DFT results

Within r2SCAN meta-GGA, Cs3(B12H12)At in R-3m is found to have a unit cell volume (hexagonal axes) of 1226 Å³ and a number of formula units Z of 3.
Within rVV10, alpha-O is found to have a unit cell volume of 69.20 Å³ and a number of atoms in the cell of 4.
cubic C1 S2 in Pa-3 was studied in PET-OMat-S+D3(BJ) (machine-learned potential), where its cell volume equals 319.6 Å³ and its number of atoms in the cell equals 12.
orthorhombic Ba1 Nb1 O6 Rb1 Ti1 in Imm2 was studied in r2SCAN meta-GGA, where its unit-cell volume (Z = 2) equals 268.0 Å³.
Hf2ZrFe6Ni3 in R-3m was studied in GGA-PBE, where its cell volume V (hexagonal axes, Z = 3) equals 484.9 Å³.
orthorhombic Mn1 Ni4 Sc1 in Cmmm was studied in r2SCAN meta-GGA, where its conventional cell volume (12 atoms) equals 157.3 Å³.
Within GGA-PBEsol, orthorhombic Hf1 Mo1 N3 Ti1 in Imm2 is found to have a unit cell volume (Z = 2) of 122.7 Å³.
monoclinic Sn5 Te6 in C2/m was studied in r2SCAN meta-GGA, where its volume of the unit cell equals 725.3 Å³ and its number of atoms in the cell equals 22.
monoclinic Hf2 Ir1 Si2 in C2/m was studied in r2SCAN meta-GGA, where its cell volume V equals 327.7 Å³ and its number of atoms in the cell equals 20.
hexagonal Ni2 Si1 in P-62m was studied in AM05, where its cell volume (Z = 3) equals 95.61 Å³.
Within GGA-PBEsol, monoclinic Br5 Cl1 Pb2 Zn1 in Cm is found to have a unit-cell volume of 533.3 Å³ and a number of atoms in the cell of 18.
triclinic Ag7 B24 Li1 O40 in P1 was studied in r2SCANh, where its unit-cell volume equals 660.2 Å³ and its number of formula units Z equals 1.
Within r2SCAN+rVV10, rhombohedral As2 Ge1 Se4 in R-3m is found to have a conventional cell volume (hexagonal axes, Z = 3) of 476.3 Å³ and a volume per atom of 22.68 Å³.
LaCuIn3 in I4mm was studied in PET-MAD-S 1.6 (machine-learned potential), where its unit cell volume equals 234.5 Å³ and its number of formula units Z equals 2.
Within HSE06 hybrid DFT, monoclinic Bi1 Cu1 Te1 in C2/c is found to have a unit cell volume of 654.1 Å³ and a number of atoms in the cell of 24.
hexagonal Cr1 Ni2 in P6_3/mmc was studied in DFT-LDA, where its conventional cell volume equals 61.70 Å³ and its number of atoms in the cell equals 6.
Within AM05, cubic perovskite BaSnO3 is found to have a conventional cell volume (5 atoms) of 71.92 Å³.
Within RPBE, orthorhombic O4 Si1 Sn1 in Cmmm is found to have a volume of the conventional unit cell of 127.0 Å³ and a number of formula units Z of 2.
Within HSE06+D3(BJ), C12H10Cl2CdN2O4 in P-1 is found to have a conventional cell volume of 342.0 Å³ and a number of formula units Z of 1.
tetragonal Ag1 Fe1 Pt6 in I4/mmm was studied in MACE-MPA-0 (machine-learned potential), where its volume of the unit cell equals 247.3 Å³ and its number of formula units Z equals 2.
orthorhombic Ag1 Au1 Cu1 in Imm2 was studied in r2SCAN meta-GGA, where its conventional cell volume (Z = 2) equals 93.13 Å³ and its volume per atom equals 15.52 Å³.
monoclinic S4 Sn1 Zr1 in Pc was studied in r2SCAN meta-GGA, where its unit cell volume (12 atoms) equals 255.1 Å³.
hexagonal Mn1 P2 W1 in P6_3/mmc was studied in PET-OMat-S (machine-learned potential), where its volume of the conventional unit cell (Z = 2) equals 109.1 Å³.
Within GGA-PBEsol, tetragonal Fe1 Hf1 Pt1 Si2 in I-4m2 is found to have a cell volume (10 atoms) of 143.5 Å³.
trigonal Cs1 F6 K1 Sn1 in P312 was studied in SevenNet-l3i5 (machine-learned potential), where its volume of the unit cell (9 atoms) equals 216.0 Å³ and its volume per atom equals 24.00 Å³.
Within GGA-PBEsol, Nb3V3GaGe in R3 is found to have a cell volume (hexagonal axes) of 359.0 Å³, a number of atoms in the cell of 24 and a volume per atom of 14.96 Å³.
orthorhombic Mo1 N2 Ti2 V1 in Imm2 was studied in PET-OMat-S (machine-learned potential), where its volume of the unit cell equals 145.1 Å³ and its number of atoms in the cell equals 12.
Within GGA-PBEsol, cubic Bi1 Ga4 P3 in P-43m is found to have a unit-cell volume (8 atoms) of 181.2 Å³.
Within r2SCAN meta-GGA, orthorhombic P1 Se2 Tb3 in Immm is found to have a unit cell volume of 284.8 Å³ and a number of formula units Z of 2.
Within GGA-PBEsol, rhombohedral Al1 Ga3 Hf8 N4 in R-3m is found to have a unit cell volume (hexagonal axes) of 727.7 Å³, a number of formula units Z of 3 and a volume per atom of 15.16 Å³.
SrHgPb in P63mc was studied in r2SCAN meta-GGA, where its cell volume V equals 182.8 Å³, its number of atoms in the cell equals 6 and its volume per atom equals 30.47 Å³.
monoclinic K3 La2 Sm1 Te6 in C2/m was studied in r2SCAN+rVV10, where its volume of the unit cell (Z = 2) equals 902.2 Å³ and its volume per atom equals 37.59 Å³.